DFT results

Cr3Se3S [#8] by DFT (r2SCAN) → energy of formation -0.87 eV per atom
TmPO4 [I41/amd] by BEEF-vdW → lattice constant a 6.899 Å, lattice constant c 6.008 Å [experimental value: a = 6.829, c = 5.98 Å (xenotime)]